{"formula": "Ti7WN8", "sg": "Fm-3m", "case": "(111) surface, ending in half a plane of Ti over 4 N", "xc": "DFT-r2SCAN", "workfunction [eV]": 3.77}
{"formula": "Heusler Ni₂LiGe(331)", "case": "without spin polarization", "xc": "DFT-r2SCAN", "workfunction [eV]": 3.78}
{"formula": "Ga₅Sr₆N(0001)", "sg": "R3̄c", "case": "terminated by a half layer of Sr, with Ga beneath", "xc": "DFT-r2SCAN", "workfunction [eV]": 2.50}
{"formula": "MgScIr2Ga2", "case": "(11-20) film, about 9 Å thick", "xc": "HISS", "workfunction [eV]": 4.46}
{"formula": "Co₁₂NdB₆(101̄1)", "sg": "R3̄m", "case": "terminated by 2 Co, with Co beneath", "xc": "DFT-r2SCAN", "workfunction [eV]": 4.22}
{"formula": "SnPdMg(100)", "sg": "Pnma", "xc": "DFT-r2SCAN", "workfunction [eV]": 3.60}
{"formula": "CuPdTiHf(110)", "sg": "P4mm", "case": "9.1 Å thick film", "xc": "DFT-HSE06", "workfunction [eV]": 4.25}
{"formula": "ZrSc₃N₃(101)", "sg": "C2/m", "xc": "DFT-r2SCAN", "workfunction [eV]": 2.87}
{"formula": "Rh₅Y(0001)", "sg": "P6/mmm", "case": "terminated by 3 Rh, with YRh₂ beneath", "xc": "DFT-r2SCAN", "workfunction [eV]": 5.05}
{"formula": "Zn₂AuY₃(112̄0)", "sg": "P3̄m1", "case": "12.5 Å thick film", "xc": "r2SCAN+SOC", "workfunction [eV]": 3.58}
{"formula": "InCo₂Np₂(110)", "sg": "P4/mbm", "case": "terminated by a half layer of In, with Np beneath", "xc": "DFT-r2SCAN", "workfunction [eV]": 3.59}
{"formula": "La₅Si₃O(100)", "sg": "I4/mcm", "xc": "DFT-r2SCAN", "workfunction [eV]": 2.22}
{"formula": "MoZr₄Ge₃(111)", "sg": "I4/mcm", "xc": "DFT (LDA)", "workfunction [eV]": 4.16}
{"formula": "Sc9Mg3O2", "sg": "P-3m1", "case": "(10-10) surface, ending in 2 Sc over ScMgO, 2 Sc and ScMgO", "xc": "DFT-r2SCAN", "workfunction [eV]": 3.40}
{"formula": "Hg₃Zr₅(411)", "sg": "I4/mcm", "xc": "DFT-r2SCAN", "workfunction [eV]": 3.87}
{"formula": "ZrScMg(001)", "sg": "P4/nmm", "case": "13.4 Å thick film", "xc": "DFT-HSE06", "workfunction [eV]": 3.08}
{"formula": "V₅Te₈(111̄)", "sg": "C2/m", "xc": "DFT-r2SCAN", "workfunction [eV]": 5.07}
{"formula": "ZnFe₂(015)", "sg": "Immm", "xc": "DFT-r2SCAN", "workfunction [eV]": 4.42}
{"formula": "PdLaGe₂(010)", "sg": "Cmcm", "case": "terminated by a half layer of La, with Pd beneath", "xc": "DFT-r2SCAN", "workfunction [eV]": 2.05}
{"formula": "Hf₂BSb(0001)", "sg": "P6₃/mmc", "xc": "DFT-r2SCAN", "workfunction [eV]": 4.88}
{"formula": "Co₇Fe₃(201)", "sg": "C2/m", "xc": "DFT-r2SCAN", "workfunction [eV]": 4.39}
{"formula": "Ag₁₆Ca₆N(211)", "sg": "Im3̄m", "case": "terminated by a half layer of Ag, with Ag beneath", "xc": "DFT-r2SCAN", "workfunction [eV]": 3.35}
{"formula": "L21 InMnCu₂(111)", "case": "terminated by a half layer of In, with Cu beneath", "xc": "DFT-r2SCAN", "workfunction [eV]": 4.51}
{"formula": "YFe4P12", "sg": "Im-3", "case": "(100) surface, ending in 4 P over 4 Fe", "xc": "DFT-r2SCAN", "workfunction [eV]": 4.90}
{"formula": "Ca2Pt2Cd", "sg": "Immm", "case": "(010) surface, 11.6 Å film", "xc": "DFT-r2SCAN", "workfunction [eV]": 3.34}
{"formula": "Zr₂Mg(011̄2)", "sg": "R3̄m", "case": "Mg-terminated, with Zr beneath", "xc": "DFT-r2SCAN", "workfunction [eV]": 3.97}
{"formula": "TaTi₃N₂(100)", "sg": "Cmcm", "xc": "DFT-r2SCAN", "workfunction [eV]": 3.56}
{"formula": "Zn₂Sr₃Ba(110)", "sg": "C2/m", "case": "12.8 Å thick film", "xc": "DFT-PBEsol", "workfunction [eV]": 2.61}
{"formula": "Bi₂AlTi₄(110)", "sg": "I4/mcm", "case": "terminated by a half layer of Bi, with 2 Ti beneath", "xc": "DFT-r2SCAN", "workfunction [eV]": 4.69}
{"formula": "HfN", "case": "thin (112̄0)-oriented layer, ≈8-Å-thick layer", "xc": "DFT-PBEsol", "workfunction [eV]": 3.63}
{"formula": "Zr₆CN(21̄1̄2)", "sg": "P3̄1c", "case": "terminated by 2 Zr, with Zr beneath", "xc": "DFT-r2SCAN", "workfunction [eV]": 3.73}
{"formula": "SnNi₂Ce₂(010)", "sg": "Immm", "case": "8.6 Å thick film", "xc": "DFT-r2SCAN", "remark": "doubtful", "workfunction [eV]": 3.89}